DFT results

| compound | space group | system | theory | remark | result |
|---|---|---|---|---|---|
| Rb3SiF7 | P4/mbm | hole-type charge carriers | HSE06 with spin–orbit coupling | The holes are so heavy that they may hop rather than move in bands, which the calculation assumes | Seebeck coefficient at room temperature and a carrier concentration of 1e+18 cm⁻³ 834 uV/K; Seebeck coefficient at room temperature and a carrier concentration of 1e+19 cm⁻³ 636 uV/K; Seebeck coefficient at room temperature and a carrier concentration of 1e+20 cm⁻³ 437 uV/K; Seebeck coefficient at room temperature and a carrier concentration of 1e+21 cm⁻³ 240 uV/K |
| MgCd4Te5 | R3m | hole-type charge carriers | r2SCAN with spin–orbit coupling | - | Seebeck coefficient at room temperature and a carrier concentration of 1e+18 cm⁻³ 431 uV/K; Seebeck coefficient at room temperature and a carrier concentration of 1e+19 cm⁻³ 242 uV/K; Seebeck coefficient at room temperature and a carrier concentration of 1e+20 cm⁻³ 93 uV/K |